Computed values

[PBEsol] tetragonal VFePt2 (space group P4/mmm) (remark: doubtful): V/N = 13.5 Å³/atom